formula & symmetry & method & remark & result \\
\hline
KAu3Sn2 & Cmcm & r2SCAN & - & unit cell volume 684.5 Å³; number of formula units Z 4 \\
BaPt4B & Pnma & r2SCAN & - & conventional cell volume 420.2 Å³; number of atoms in the cell 24 \\
LiMg2Ag3 & P-3m1 & PET-OMAD-S (machine-learned potential) & - & unit cell volume (Z = 1) 101.6 Å³; volume per atom 16.94 Å³ \\
K$_2$NaLiZn$_2$Se$_4$ & C222 & LDA & - & volume of the conventional unit cell 452.6 Å³; number of formula units Z 2; volume per atom 22.63 Å³ \\
Ru2TbB2 & I4/mmm & PBEsol & - & conventional cell volume (10 atoms) 138.6 Å³; volume per atom 13.86 Å³ \\
Cu2HgTiTe4 & I-42m & r2SCAN & - & cell volume 463.4 Å³; number of formula units Z 2; volume per atom 28.96 Å³ \\
Ba$_2$Hf$_2$N$_3$Cl$_3$ & P$\bar{4}$m2 & PET-MAD-S 1.6 (machine-learned potential) & - & unit cell volume (10 atoms) 210.9 Å³; volume per atom 21.09 Å³ \\
Ir$_8$Li$_3$HgGe$_4$ & I4/mmm & r²SCAN+SOC & - & unit-cell volume 444.9 Å³; number of formula units Z 2; volume per atom 13.90 Å³ \\
MnFeSn$_2$ & Fm$\bar{3}$m & HSE06 & - & unit cell volume 324.0 Å³; number of atoms in the cell 16; volume per atom 20.25 Å³ \\
Zr$_3$N & P6$_3$22 & SevenNet-0 (machine-learned potential) & - & volume of the conventional unit cell (8 atoms) 146.8 Å³; volume per atom 18.35 Å³ \\
Sr2PbO4 & I4/mmm & MACE-MPA-0 (machine-learned potential) & - & unit cell volume 234.2 Å³; number of atoms in the cell 14 \\
RbCdSb & P4/nmm & PET-OMAD-S (machine-learned potential) & - & volume of the unit cell (6 atoms) 198.0 Å³ \\
NaSrAsTe$_3$ & P1 & r²SCAN+rVV10 & - & cell volume 201.9 Å³; number of atoms in the cell 6 \\
Bi$_2$SbTe$_3$ & P$\bar{3}$m1 & r2SCAN & - & volume of the unit cell 423.4 Å³; number of formula units Z 2; volume per atom 35.28 Å³ \\
Mn6FeCo3Ge6 & P312 & PBEsol & - & volume of the unit cell 199.9 Å³; number of formula units Z 1 \\
NbTi$_3$Si$_4$ & Pmmm & PBEsol & - & volume of the conventional unit cell 115.9 Å³; number of formula units Z 1 \\
Ge$_3$Si$_7$ & Imm2 & GFN1-xTB (tight binding) & - & cell volume 453.2 Å³; number of atoms in the cell 20; volume per atom 22.66 Å³ \\
Ta$_3$GeSi$_5$ & C2 & SevenNet-l3i5 (machine-learned potential) & - & unit cell volume (Z = 2) 269.5 Å³ \\
Lu$_5$Ge$_3$ & P6$_3$/mcm & LDA & - & unit cell volume 341.8 Å³; number of atoms in the cell 16 \\
PbS & P2$_1$/m & r2SCAN & - & volume of the conventional unit cell 944.4 Å³; number of formula units Z 10 \\
Sc$_2$ZrN$_3$ & Immm & r²SCAN+rVV10 & - & unit cell volume 138.1 Å³; number of formula units Z 2 \\
BaPbTi$_2$O$_6$ & Pmm2 & PBE & - & cell volume V 139.8 Å³; number of atoms in the cell 10; volume per atom 13.98 Å³ \\
Ir$_3$Te$_6$S$_2$ & R$\bar{3}$ & r2SCAN & - & unit cell volume (hexagonal axes, 33 atoms) 747.1 Å³ \\
Ni$_6$In$_2$C & Fm$\bar{3}$m & HSE06 & - & conventional cell volume (Z = 4) 425.5 Å³ \\
Li2TaSbN4 & C2/m & LDA & - & unit cell volume (16 atoms) 167.4 Å³ \\
MgGa2SeSTe2 & P1 & r²SCAN+SOC & - & unit cell volume (Z = 1) 197.7 Å³; volume per atom 28.24 Å³ \\
U$_2$NiCdSn$_2$ & P$\bar{6}$m2 & r2SCAN & doubtful & unit cell volume (Z = 1) 129.4 Å³ \\
IrBe$_2$ & Cmcm & r2SCAN & - & unit cell volume 120.6 Å³; number of formula units Z 4; volume per atom 10.05 Å³ \\
Zr$_4$Ag$_3$Pd$_5$Sn$_4$ & P$\bar{4}$3m & PBEsol & - & unit cell volume (Z = 1) 288.9 Å³; volume per atom 18.06 Å³ \\
AlGaSe2 & Cm & r²SCAN+D3(BJ) & - & cell volume (24 atoms) 594.9 Å³; volume per atom 24.79 Å³ \\
AlB2-type MnB$_2$ & - & r²SCANh & - & cell volume V (Z = 1) 24.45 Å³ \\
HfTi3P4 & Pm-3m & PBEsol & - & volume of the unit cell 125.8 Å³; number of formula units Z 1 \\